First-principles data

Crystal; Symmetry; Functional; Remark; Total magnetic moment per formula unit [μB]
V5Si3B; P63/mcm; DFT-r2SCAN; -; 0.00
CdIn2SnAs4; I-42m; DFT-r2SCAN; -; 0.00
HfRePtSe6; P3m1; DFT-PBEsol; another spin order may be lower; 0.88
Sr4PdO6; R-3c; DFT-r2SCAN; -; 0.00
Cu2MgMn3O8; P4332; r2SCAN+rVV10; -; 9.00
Fe2W; P63/mmc; DFT-r2SCAN; -; 4.90
NdMg5As4; P-3m1; DFT-r2SCAN; 4f moments left out; 0.00
Lu3AgSiS7; P63; r2SCANh; -; 0.00
Fe6GaB2; Immm; DFT-r2SCAN; -; 14.38
Co5Al4Ge; P4/mmm; WC; other calculations of this phase find no net moment; 1.31
CuTlF4; R-3m; DFT-PBEsol; -; 0.44
NHCl; P2; r2SCAN+rVV10; -; 0.00
Ca15OsO16; Im-3m; DFT-r2SCAN; -; 0.00
Li2LuBe2As3; R-3m; r2SCAN+rVV10; -; 0.00
Na2(NO3)Cl; P2/c; r2SCAN+rVV10; -; 0.00
KCr2SnO8; P1; r2SCAN+U; -; 0.00